[r2SCAN] Ta5Re2Os8Al5(101) in #123: surface energy per unit area = 3.2 J/m2
[r2SCAN] PaRhAl5(101) in #123: surface energy per unit area = 1.9 J/m2
[r2SCAN] ScHf3B8 in P6/mmm, (11-21) surface: surface energy per unit area = 3.2 J/m2
[r2SCAN] Hf9Zn7(211) in #221: surface energy per unit area = 2.0 J/m2
[r2SCAN] Cu2GaBS4 in I-4, (101) surface: surface energy per unit area = 0.5 J/m2
[r2SCAN] MnCoB(001) in #69: surface energy per unit area = 2.7 J/m2
[r2SCAN] V3O2Te4(20-1) in #12: surface energy per unit area = 0.0 J/m2
[mBEEF] HfNbMn2(110) in #225, 4.3 Å film (remark: doubtful: it includes the strain energy of another functional's geometry): surface energy per unit area = 2.0 J/m2
[SevenNet-0 (machine-learned potential)] Cu2HfS2Se(001) in #12, 19.9 Å film: surface energy per unit area = 0.3 J/m2
[PBEsol] B20 CrGe in P213, (210) surface: surface energy per unit area = 1.9 J/m2
[r2SCAN+rVV10] NdAlO3 in R-3c, (01-18) surface: surface energy per unit area = 2.0 J/m2
[r2SCAN+rVV10] In3BrCl3(11-23) in #161 (remark: perhaps lowered by a distortion): surface energy per unit area = 0.2 J/m2
[r2SCAN+rVV10] Pt2AgCd in R-3m, (10-14) surface: surface energy per unit area = 1.2 J/m2
[r2SCAN] Ni3RuSi4(011) in #6, no spin: surface energy per unit area = 1.8 J/m2
[r2SCAN] NiPt3Si4(001) in #11, no spin: surface energy per unit area = 1.4 J/m2
[PBEsol] Au5Ga2Ge2(100) in #12, 10.7 Å film: surface energy per unit area = 0.7 J/m2
[r2SCAN] ruthenium oxide(110) in #205, top layer O, then Ru2O2: surface energy per unit area = 1.9 J/m2
[r2SCAN] BaPt3Si(001) in #99: surface energy per unit area = 1.2 J/m2
[r2SCAN+rVV10] AgCu2AsTe4(114) in #82: surface energy per unit area = 0.4 J/m2
[BEEF-vdW] HfTaNb(11-20) in #156, 11.7 Å film (remark: doubtful: it includes the strain energy of another functional's geometry): surface energy per unit area = 2.2 J/m2
[r2SCAN] ZnInAlTe4(101) in #82 (remark: may be polar): surface energy per unit area = 0.4 J/m2
[r2SCAN+U] Ba2NiTeO6 in R-3m, (01-15) surface (remark: may be polar): surface energy per unit area = 1.1 J/m2
[r2SCAN+rVV10] Ag8PtIn7Te8Se8(010) in #1: surface energy per unit area = 0.6 J/m2
[r2SCAN] γ-CuI in F-43m, (100) surface: surface energy per unit area = 0.1 J/m2